First-principles data

According to r²SCAN+rVV10, monoclinic Ta₂IrTe₆ [C2/m] has a color coordinate L* of 64, a color coordinate a* of 1, a CIELAB b* of -4 and a C* (CIELAB color) of 4.
At the r²SCAN+rVV10 level, orthorhombic Sn₃Bi [Immm] shows a total DOS at the Fermi energy calculated with SOC of 0.46 per eV per atom.
According to v2-sregTM, monoclinic ScAg₃As₂O₈ [C2/m] (biaxially strained by +1.6% in the (100) plane) has an electron effective mass m* of 0.38 m_e.
At the DFT (PBEsol) level, triclinic InAu₂Bi [P1] shows an average volume per atom of 22.3 Å3/atom.
According to DFT (PBEsol), monoclinic Y₂In₄O₉ [Cm] (+2% biaxial strain in (001), no Poisson relaxation) has a strain-induced change in total energy of 10.48 meV/atom and a mean in-plane stress (negative in compression) of 6.691 GPa.
According to r²SCAN+rVV10 with HSE06 band edges, monolayer arsenene on Sn(100) (remark: this method failed a lab check: a barrier's change between two contacts, against spectra) has an n-type Schottky barrier height of 0.694 eV and a p-type Schottky barrier height of 1.41 eV.
At the r2SCAN meta-GGA level, PbHo2S4 [Pnma] shows a lead electric field gradient (Vzz) of -6.25 ×10²¹ V/m² and a (Vxx − Vyy)/Vzz at the Pb site of 0.36.
According to r2SCAN meta-GGA, tetragonal Sc₂RuAg₂ [I4/mmm] has a color coordinate L* of 74, a color coordinate a* of 3, a CIELAB b* of 0.00 and a C* (CIELAB color) of 3.